Calculated properties

Br2Cl4Rb2Ti (#44); PET-OMAD-S (machine-learned potential); shear modulus (Hill average): 7.05 GPa; Young's modulus (Hill average): 17.93 GPa; Poisson's ratio (Hill average): 0.272; longitudinal speed of sound in a polycrystal: 2.590 km/s; transverse speed of sound in a polycrystal: 1.450 km/s; elastic Debye temperature: 157.1 K
AuHfPt (#62); the learned potential PET-MAD, at its own relaxed structure and not DFT's; volume in a learned potential, at its own relaxed structure: 17.78 Å³ per atom; formation energy in a learned potential, at its own relaxed structures: -0.921 eV per atom; energy above rivals in a learned potential, at its own relaxed structures: 15 meV per atom